Computed values

[PET-OMat-S+D3(BJ) (machine-learned potential)] Ba2Ca2IBr7 [Cm, #8]: cell volume V = 918.7 Å³, number of formula units Z = 2
[PET-OMat-S (machine-learned potential)] Sr4SbBr5 [C2/m, #12]: unit cell volume (20 atoms) = 804.7 Å³, volume per atom = 40.23 Å³
[optB88-vdW] HfZn [P4/mmm, #123]: cell volume V (Z = 1) = 35.62 Å³
[N12] Ba2Zn2SiPb [P-6m2, #187]: volume of the conventional unit cell = 173.8 Å³, number of formula units Z = 1
[DFT (r2SCAN)] ordered Cd0.6Hg0.4S [Imm2, #44]: unit cell volume = 514.7 Å³, number of atoms in the cell = 20, volume per atom = 25.74 Å³
[HSE12s] FeCo4Ge3 [P4/mmm] (remark: doubtful): volume of the unit cell (8 atoms) = 115.1 Å³
[DFT (r2SCAN)] Ni4PdPt3 [P4mm, #99]: cell volume = 104.3 Å³, number of atoms in the cell = 8
[optB88-vdW] Ta3Ru [Cmcm, #63]: unit cell volume (Z = 4) = 270.6 Å³
[DFT (r2SCAN)] Rh5AgIn4 [P4/mmm, #123]: volume of the unit cell (Z = 1) = 162.8 Å³, volume per atom = 16.28 Å³
[PET-OMat-S (machine-learned potential)] Mg2ZnBe3As3H3 [R3]: unit-cell volume (hexagonal axes, 36 atoms) = 475.5 Å³
[DFT (PBE)] ordered Hf0.25Zr0.75O2 [C2/m, #12]: cell volume V = 312.4 Å³, number of atoms in the cell = 24
[DFT (r2SCAN)] Sr2YBiSe5 [C2/m, #12]: unit-cell volume (Z = 4) = 1144 Å³
[DFT (r2SCAN)] Sc3Pd4In [P4/mmm, #123]: unit-cell volume (8 atoms) = 141.5 Å³
[revM06] YRhH6 [R-3m, #166]: cell volume (hexagonal axes, 24 atoms) = 199.9 Å³
[HSE06+D3(BJ)] TiVBr6 [P-31m, #162]: volume of the conventional unit cell (8 atoms) = 216.1 Å³, volume per atom = 27.01 Å³
[SCAN] CrGe2 [Fmmm]: unit-cell volume (Z = 4) = 161.9 Å³
[DFT (PBE)] TaCrP [Pnma, #62]: cell volume = 162.4 Å³, number of atoms in the cell = 12, volume per atom = 13.53 Å³
[r2SCAN+U] Ag2FeO3 [C2/m]: volume of the unit cell = 313.2 Å³, number of formula units Z = 4
[r2SCAN+rVV10] vacancy-ordered double perovskite Rb2TeBr6 [Fm-3m]: unit cell volume (Z = 4) = 1225 Å³
[DFT (r2SCAN)] Hf2Zr3Cu [P4/mmm]: cell volume V (Z = 1) = 126.0 Å³, volume per atom = 20.99 Å³
[rVV10] C14H14N4Se6 [P-1, #2]: volume of the unit cell = 438.6 Å³, number of atoms in the cell = 38
[DFT (PBEsol)] PdGa [P213, #198]: unit cell volume = 116.2 Å³, number of formula units Z = 4
[DFT (r2SCAN)] Ba2BiNbO6 [Fm-3m, #225]: volume of the unit cell = 637.2 Å³, number of formula units Z = 4
[DFT (PBEsol)] NaZn2InS4 [Cm, #8]: conventional cell volume = 354.6 Å³, number of atoms in the cell = 16